Simulation summary

When Na4WO5 in P-1, triclinic is calculated with r2SCAN, the electron mass (at 20° from the normal to the ab plane) is 2.5 m_e, the electron mass (at 14° from a) is 5.9 m_e and the electron mass (at 14° from the normal to the ac plane) is 11 m_e.
When Al2B2N2SbAs in Cm, monoclinic is calculated with vdW-DF-cx, the density of states within about 0.2 eV of the Fermi level is 0.043 states/eV per atom.
We ran HISS+SOC on a (10-10)-oriented surface of InBiSe2 in R-3m, rhombohedral (6.1 Å film) (remark: doubtful: it includes the strain energy of another functional's geometry) and found that its surface energy is 0.21 J/m².
When RaAc2MnS5 in I4/mcm, tetragonal is calculated with r2SCAN+rVV10, the Neel temperature is 55 K, the mean field temperature is 80 K, the Curie Weiss temperature is -80 K, the magnon bandwidth is 8.3 meV, the fastest magnon speed is 6.5 km/s and the slowest magnon speed is 3.5 km/s.
When CaHf2Zn9 in R-3m is calculated with r2SCAN, the sizes of spin moments (with spin-orbit coupling, Hf) is 0.40 μB and the net spin moment (with spin-orbit coupling) is 1.57 μB per formula unit.
When a neutral Ni vacancy in Ti2Ni9Rh in P4/mmm (site 1c at 0.5 0.5 0, Ni-rich) is calculated with r2SCAN, the unrelaxed formation energy is 1.58 eV and the change of net moment is 0.6 μB.
When Na3AgZr2Se6 in C2/m, monoclinic is calculated with r2SCAN, the electron density of states mass is 1.1 m_e, the effective density of conduction states at 300 K is 2.7e+19 per cm³, the distance to the next conduction band is 0.13 eV, the hole mass is 0.65 m_e, the hole density of states mass is 0.71 m_e and the effective density of valence states at 300 K is 1.5e+19 per cm³.
We ran HSE06 on Mg2V2O7 in P-1 (+0.5% uniaxial strain along [010]) and found that its computed smallest direct gap is 4.604 eV, its hole mass (harmonic mean over directions) is 3.087 m_e, its energy relative to the unstrained cell is 0.129 meV/atom and its uniaxial stress, positive in tension is 0.725 GPa.
When ZrV3C4 in Pmm2, orthorhombic is calculated with v2-sregTM, the computed band gap is 0.00 eV.
When vanadium monoselenide in R-3m, rhombohedral (double counting: following, bands: r2scan, kelvin: 600) is calculated with r2SCAN+DMFT at 600 K, the magnetic ions' share of the states at the poorer edge of the gap by DMFT, taken as 0 if there is no gap or a wide band sets it is 87 %.
We ran r2SCAN on Na2UZrN4 in P2/m and found that its energy above hull is 0.0 meV/atom, its cohesive energy is 5.35 eV/atom, its density is 6.45 g/cm³ and its formation energy with spin-orbit coupling is -1.323 eV/atom.
We ran r2SCAN on Cu3OF5 in P-1, triclinic and found that its volume is 10.8 Å³ per atom.
We ran r2SCAN+U on Sr3Fe2TiO9 in P-3m1 (remark: metallic, and in good metals electrons carry most of the heat) and found that its bulk over shear modulus is 1.61, its longitudinal sound speed is 7.56 km/s, its transverse sound speed is 4.41 km/s, its mean sound speed is 4.89 km/s, its Debye temperature is 643 K and its minimum lattice thermal conductivity is 1.8 W/(m K).
We ran r2SCAN on ScGaN2 in R3m, rhombohedral and found that its lowest optical phonon at the zone centre (negative if imaginary) is 77.28 cm⁻¹.
We ran PBEsol on MgGa2Te3Se in P1, triclinic and found that its computed smallest direct gap is 1.510 eV.
When NaMgSb in P4/nmm is calculated with r2SCAN+rVV10, the mean electron mass is 0.45 electron masses.